With r2SCAN+U, we obtain for a random alloy of NiTaSbO6 (P42/mnm) a mixing energy of 5.0 meV atom⁻¹, a regular-solution coefficient of the mixing energy of 0.090 eV per shared site, a net spin magnetization of 0.00 μB per atom, a ρ of 7.48 g/cm3 and a V/V_Vegard − 1 of 0.2 %.